Simulation summary

formula	symmetry	case	functional	remark	net magnetic moment μ [μB per atom]
SrBe$_{2}$P$_{2}$	P$\bar{3}$m1, no. 164	-	LAK	-	0.00
BaSrCaFeS$_{6}$	P4$_{2}$/mmc, no. 131	-	HISS	-	0.35
Zn$_{2}$Fe$_{3}$Ge	R$\bar{3}$m, no. 166	++− spin pattern	DFT (LDA)	-	0.19
RuCoCuAl	P4mm, no. 99	strained +1.5% in shear between [001] and [110]	DFT-PBEsol	-	0.40
Zr$_{4}$Mn$_{3}$Ir	P2/m, no. 10	-	DFT-r2SCAN	-	0.00
MoFe3	Cmcm	-	TM	-	1.47
La$_{4}$CuMn$_{3}$P$_{3}$O$_{4}$Te	P4/nmm, no. 129	-	DFT-r2SCAN	-	0.00
Na$_{2}$Gd$_{2}$Sb$_{2}$Se$_{9}$	C2/m, no. 12	-	r2SCAN+rVV10	the magnetic order is undecided	0.00